First-principles data

crystal & space group & method & rms displacement along one axis (In, 0 K) [pm] & rms displacement along one axis (In, 300 K) [pm] \\
\hline
triclinic InPSe₃S & P1 & r2SCAN & 4.3 & 12.2 \\